DFT results

compound & space group & functional & result \\
\hline
InAlPAs & I41md & r2SCAN & unit-cell volume (16 atoms) 318.8 Å³; volume per atom 19.92 Å³ \\
rhombohedral Ca$_3$La$_4$Si$_4$S$_5$ & R$\bar{3}$m, rhombohedral & r2SCAN & unit cell volume (hexagonal axes, 48 atoms) 1120 Å³ \\
Co12Ni17 & I-43m & r2SCAN & unit cell volume 626.4 Å³; number of atoms in the cell 58 \\
orthorhombic SrEuIr$_4$Ge$_4$ & Cmmm, orthorhombic & r2SCAN & cell volume 373.5 Å³; number of atoms in the cell 20 \\
tetragonal HfNbN$_2$ & P4/mmm, tetragonal & r2SCAN & volume of the unit cell 44.68 Å³; number of formula units Z 1 \\
orthorhombic BaMgCdGe$_2$ & F222, orthorhombic & HSE06 & unit-cell volume (20 atoms) 497.3 Å³ \\
Pb2HfTiO6 & P4/mmm & LDA & cell volume (10 atoms) 127.2 Å³ \\
monoclinic MoCr$_3$O$_8$ & Pm, monoclinic & PET-OMat-S (machine-learned potential) & volume of the unit cell (Z = 1) 139.3 Å³ \\
trigonal CaCdNi$_5$Zn$_5$ & P3m1, trigonal & r2SCAN & cell volume V 173.8 Å³; number of formula units Z 1 \\
tetragonal ScAu$_2$Zn & P4/mmm, tetragonal & r2SCAN & cell volume V 69.76 Å³; number of atoms in the cell 4; volume per atom 17.44 Å³ \\
cubic PdTe (palladium monotelluride) & Fm$\bar{3}$m, cubic & r2SCAN & conventional cell volume 172.7 Å³; number of formula units Z 4 \\
tetragonal BaLi$_2$Te$_2$ & I4/mmm, tetragonal & PBEsol & cell volume V 274.2 Å³; number of atoms in the cell 10 \\
tetragonal V$_5$WRu$_4$ & P4/mmm, tetragonal & HSE06 & unit cell volume 133.6 Å³; number of formula units Z 1 \\
monoclinic Ag$_2$Zn$_5$Ga$_4$ & C2/m, monoclinic & r2SCAN & unit-cell volume (22 atoms) 372.2 Å³ \\
orthorhombic Ca$_2$CdSe$_3$ & Immm, orthorhombic & r²SCAN+D3(BJ)-ATM & unit cell volume 315.5 Å³; number of atoms in the cell 12 \\
cubic NaLiSe & F$\bar{4}$3m, cubic & LDA & unit cell volume 255.8 Å³; number of formula units Z 4 \\